Computed values

crystal & space group & theory & remark & result \\
\hline
orthorhombic Sr$_2$ZnSbP & Cmc2$_1$ & r²SCAN with spin–orbit coupling & The undoped crystal's own electrons and holes change the coefficient by 10 μV/K or more up to 10¹⁸ per cm³ at 600 K and up to 10¹⁹ at 900 K, and the second set's often at heavier doping and lower temperature too. Those values hang on the gap, and on giving electrons and holes the same relaxation time. r2SCAN usually makes a gap too narrow. HSE06 gives these bands a gap of 0.62 eV & a-axis electrical conductivity per relaxation time σ/τ of the undoped material at 300 K 0.0038 ×10¹⁸ per Ω m s; a-axis electrical conductivity per relaxation time σ/τ of the undoped material at 600 K 0.29 ×10¹⁸ per Ω m s; a-axis electrical conductivity per relaxation time σ/τ of the undoped material at 900 K 1.5 ×10¹⁸ per Ω m s; intrinsic σ/τ along b at 300 K 0.00073 ×10¹⁸ per Ω m s; intrinsic σ/τ along b at 600 K 0.052 ×10¹⁸ per Ω m s; intrinsic σ/τ along b at 900 K 0.25 ×10¹⁸ per Ω m s \\
orthorhombic Ba$_2$MgP$_2$ & Ibam & HSE06 with spin–orbit coupling & - & a-axis electrical conductivity per relaxation time σ/τ of the undoped material at 600 K 7.5e-06 ×10¹⁸ per Ω m s; a-axis electrical conductivity per relaxation time σ/τ of the undoped material at 900 K 0.0010 ×10¹⁸ per Ω m s; intrinsic σ/τ along b at 600 K 1.3e-05 ×10¹⁸ per Ω m s; intrinsic σ/τ along b at 900 K 0.0017 ×10¹⁸ per Ω m s; σ$_{cc}$/τ at zero doping and T = 600 K 2.5e-05 ×10¹⁸ per Ω m s; σ$_{cc}$/τ at zero doping and T = 900 K 0.0033 ×10¹⁸ per Ω m s \\
parkerite-type Pd$_3$Bi$_2$Se$_2$ & - & HSE06 with spin–orbit coupling & - & σ/τ (no doping, third principal direction, T = 300 K) 130 ×10¹⁸ per Ω m s; σ/τ (no doping, third principal direction, T = 600 K) 130 ×10¹⁸ per Ω m s; σ/τ (no doping, third principal direction, T = 900 K) 130 ×10¹⁸ per Ω m s \\
trirutile-type Bi$_2$MgO$_6$ & - & HSE06 with spin–orbit coupling & - & a-axis electrical conductivity per relaxation time σ/τ of the undoped material at 600 K 0.00012 ×10¹⁸ per Ω m s; a-axis electrical conductivity per relaxation time σ/τ of the undoped material at 900 K 0.0075 ×10¹⁸ per Ω m s; σ$_{cc}$/τ at zero doping and T = 600 K 0.00013 ×10¹⁸ per Ω m s; σ$_{cc}$/τ at zero doping and T = 900 K 0.0085 ×10¹⁸ per Ω m s \\
cubic Na$_2$HgPb & F-43m & HSE06 with spin–orbit coupling & - & intrinsic electrical conductivity divided by the relaxation time at 300 K 74 ×10¹⁸ per Ω m s; intrinsic electrical conductivity divided by the relaxation time at 600 K 76 ×10¹⁸ per Ω m s; intrinsic electrical conductivity divided by the relaxation time at 900 K 80 ×10¹⁸ per Ω m s \\
trigonal Bi$_4$GeSe$_7$ & P-3m1 & HSE06 with spin–orbit coupling & - & a-axis electrical conductivity per relaxation time σ/τ of the undoped material at 300 K 0.0088 ×10¹⁸ per Ω m s; a-axis electrical conductivity per relaxation time σ/τ of the undoped material at 600 K 0.26 ×10¹⁸ per Ω m s; a-axis electrical conductivity per relaxation time σ/τ of the undoped material at 900 K 1.2 ×10¹⁸ per Ω m s \\
rhombohedral CaIn$_2$P$_2$ & R-3m & HSE06 with spin–orbit coupling & - & intrinsic electrical conductivity divided by the relaxation time at 600 K 9.9e-05 ×10¹⁸ per Ω m s \\
tetragonal Ba$_5$Sb$_2$OSe & P4/mmm & r²SCAN with spin–orbit coupling & The undoped crystal's own electrons and holes change the coefficient by 10 μV/K or more up to 10¹⁸ per cm³ at 900 K, and the second set's often at heavier doping and lower temperature too. Those values hang on the gap, and on giving electrons and holes the same relaxation time. r2SCAN usually makes a gap too narrow & intrinsic electrical conductivity divided by the relaxation time at 600 K 0.0029 ×10¹⁸ per Ω m s; intrinsic electrical conductivity divided by the relaxation time at 900 K 0.051 ×10¹⁸ per Ω m s \\
trigonal W$_3$MoTe$_6$Se$_2$ & P3m1 & r²SCAN with spin–orbit coupling & The undoped crystal's own electrons and holes change the coefficient by 10 μV/K or more up to 10¹⁹ per cm³ at 300 K, up to 10¹⁹ at 600 K and up to 10²⁰ at 900 K, and the second set's often at heavier doping and lower temperature too. Those values, of which some even have their sign reversed, hang on the gap, and on giving electrons and holes the same relaxation time. r2SCAN usually makes a gap too narrow. HSE06 gives these bands a gap of 0.30 eV & intrinsic electrical conductivity divided by the relaxation time at 300 K 0.11 ×10¹⁸ per Ω m s; intrinsic electrical conductivity divided by the relaxation time at 600 K 0.98 ×10¹⁸ per Ω m s; intrinsic electrical conductivity divided by the relaxation time at 900 K 2.3 ×10¹⁸ per Ω m s \\
β-HfNI & - & HSE06 with spin–orbit coupling & - & intrinsic electrical conductivity divided by the relaxation time at 900 K 0.0028 ×10¹⁸ per Ω m s \\
tetragonal BaTe$_3$ & P-42$_1$m & HSE06 with spin–orbit coupling & - & a-axis electrical conductivity per relaxation time σ/τ of the undoped material at 900 K 0.0031 ×10¹⁸ per Ω m s; σ$_{cc}$/τ at zero doping and T = 900 K 0.0025 ×10¹⁸ per Ω m s \\
monoclinic SrBiGaO$_5$ & C2/c & r²SCAN with spin–orbit coupling & - & σ/τ in the direction of maximum conductivity at zero doping and T = 900 K 0.00051 ×10¹⁸ per Ω m s; undoped σ/τ along the second-best conducting axis at 900 K 0.00049 ×10¹⁸ per Ω m s; σ/τ (no doping, third principal direction, T = 900 K) 0.00045 ×10¹⁸ per Ω m s \\
orthorhombic SrAg$_2$GeSe$_4$ & I222 & r²SCAN with spin–orbit coupling & The undoped crystal's own electrons and holes change the coefficient by 10 μV/K or more up to 10¹⁹ per cm³ at 600 K and up to 10¹⁹ at 900 K, and the second set's often at heavier doping and lower temperature too. Those values hang on the gap, and on giving electrons and holes the same relaxation time. r2SCAN usually makes a gap too narrow. HSE06 gives these bands a gap of 0.73 eV & intrinsic electrical conductivity divided by the relaxation time at 300 K 0.0057 ×10¹⁸ per Ω m s; intrinsic electrical conductivity divided by the relaxation time at 600 K 0.23 ×10¹⁸ per Ω m s; intrinsic electrical conductivity divided by the relaxation time at 900 K 0.98 ×10¹⁸ per Ω m s \\
orthorhombic Ca$_3$Ga$_5$ & Cmcm & HSE06 with spin–orbit coupling & - & intrinsic electrical conductivity divided by the relaxation time at 300 K 200 ×10¹⁸ per Ω m s; intrinsic electrical conductivity divided by the relaxation time at 600 K 190 ×10¹⁸ per Ω m s; intrinsic electrical conductivity divided by the relaxation time at 900 K 190 ×10¹⁸ per Ω m s \\
orthorhombic MgHgSe$_2$ & Pmn2$_1$ & r²SCAN with spin–orbit coupling & The undoped crystal's own electrons and holes change the coefficient by 10 μV/K or more up to 10¹⁸ per cm³ at 900 K, and the second set's often at heavier doping and lower temperature too. Those values hang on the gap, and on giving electrons and holes the same relaxation time. r2SCAN usually makes a gap too narrow. HSE06 gives these bands a gap of 1.31 eV & intrinsic electrical conductivity divided by the relaxation time at 600 K 0.00096 ×10¹⁸ per Ω m s; intrinsic electrical conductivity divided by the relaxation time at 900 K 0.027 ×10¹⁸ per Ω m s \\
Ti2CS & P63/mmc & r²SCAN with spin–orbit coupling & The undoped crystal's own electrons and holes change the coefficient by 10 μV/K or more up to 10²¹ per cm³ at 300 K, up to 10²¹ at 600 K and up to 10²¹ at 900 K, and the second set's often at heavier doping and lower temperature too. Those values, of which some even have their sign reversed, hang on the overlap, and on giving electrons and holes the same relaxation time. r2SCAN can close a real gap & intrinsic electrical conductivity divided by the relaxation time at 300 K 140 ×10¹⁸ per Ω m s; intrinsic electrical conductivity divided by the relaxation time at 600 K 150 ×10¹⁸ per Ω m s; intrinsic electrical conductivity divided by the relaxation time at 900 K 170 ×10¹⁸ per Ω m s \\